When Mg on B's site next to a vacancy of B in h-BN [P63/mmc] is calculated with PBE0 (remark: Mg_B–v_B(+1) can rearrange into a lower defect; Mg_B–v_B can rearrange into a lower defect; v_B can rearrange into a lower defect), the association energy (Mg(B) (q = +1) + Va(B) (q = 0) → (Mg(B)–Va(B)) (q = +1), positive = bound) is 3.28 eV.
When a vacant arsenic site paired with oxygen on the arsenic site (VAs–OAs) in B3 AlAs is calculated with HSE06 (remark: the host may rearrange around O_As–v_As(+2); O_As–v_As can rearrange into a lower defect), the association energy (O(As) (q = +1) + Va(As) (q = +1) → (O(As)–Va(As)) (q = +2), positive = bound) is 0.31 eV.
We ran HSE06 on a substitutional sulfur impurity paired with a substitutional arsenic impurity (SSi–AsSi) in diamond cubic Si and found that its association energy (p-type limit, EF = Ev, positive = bound) is -0.25 eV, its association energy (EF = Ev + Eg/2, positive = bound) is 0.86 eV, its association energy (n-type limit, EF = Ec, positive = bound) is 1.28 eV and its association energy (neutral defects, positive = bound) is 1.28 eV.
When oxygen on the fluorine site paired with lanthanum on the calcium site (OF–LaCa) in cubic CaF2 is calculated with HSE06 (remark: the host may rearrange around La_Ca–O_F(-2); the host may rearrange around La_Ca(-2); some electrons of La_Ca(-2) may be the host's own; a lower state of La_Ca(-2) may be missing), the association energy (n-type limit, EF = Ec, positive = bound) is -0.04 eV.